DFT results

compound & space group & method & permittivity at 633 nm (ε1) & permittivity at 633 nm (ε2) \\
\hline
Ag5Al & Pmmn & r2SCAN & -15 & 4.3 \\
ScNi9Zn2 & P4/mmm & r2SCAN & -14 & 23 \\
Sc2PdGe3 & Cm & r2SCAN & 1.3 & 23 \\
Y2CoNiAl4 & Amm2 & r2SCAN & 0.84 & 19 \\
NbMnAu2 & P4/mmm & r2SCAN & -5.7 & 18 \\
Y4Pt3Zn & Pmm2 & r2SCAN & -4.4 & 9.3 \\
AlB2-type lutetium diboride & P6/mmm & r2SCAN & 4.0 & 8.0 \\
Sc3Pd2Zn9 & Immm & r2SCAN & -11 & 17 \\
WNi2Ir & Pmmn & r2SCAN & 12 & 41 \\
Nb5AlSb2 & I4/mcm & r2SCAN & 0.27 & 23 \\
CsRbAgCl4 & Cmcm & r2SCAN+rVV10 & 0.38 & 1.1 \\
Pd3AuBi8 & R-3 & r2SCAN+rVV10 & -11 & 29 \\
Cu5Si2S7 & Cc & r2SCAN & 6.7 & 0.63 \\
LaScMgGe2 & I-4m2 & r2SCAN & 2.9 & 18 \\
Mo2Al8Si & C2/m & r2SCAN & 15 & 21 \\
NbCrMn4 & F-43m & r2SCAN & 0.68 & 26 \\
Sr2ZnAl3 & Cm & r2SCAN & 5.9 & 29 \\
KNiAs & C2/m & r2SCAN+rVV10 & 0.26 & 2.9 \\
Ho2Te5 & Cmcm & r2SCAN+rVV10 & 0.02 & 3.3 \\
La2Mg3Zn2 & C2/m & r2SCAN & -9.8 & 24 \\
LaCu & Pm-3m & r2SCAN & -1.7 & 15 \\
Sr2Ru2Ge2C & C2/m & r2SCAN & 4.3 & 14 \\
ZrGa2Al6 & C2/m & r2SCAN & -11 & 49 \\
YSc5S6 & C2/m & r2SCAN & -6.0 & 2.1 \\
Pt2FeGa & P4/mmm & r2SCAN & 4.4 & 27 \\
Y2TiIr4Ga3 & P-4m2 & r2SCAN & 5.3 & 17 \\
BaZn3Al2 & Cmcm & r2SCAN & -7.8 & 34 \\
MgAu5 & C2/m & r2SCAN & -13 & 6.2 \\
BaCa4Mg & P4/mmm & r2SCAN & -8.2 & 6.3 \\
Pt2Cu2ZnGa2 & C2/m & r2SCAN & -6.8 & 15 \\
MgHf5Ir6 & Immm & r2SCAN & 1.9 & 20 \\
Zr3RhIrAuZn3 & P-6 & r2SCAN & 5.6 & 25 \\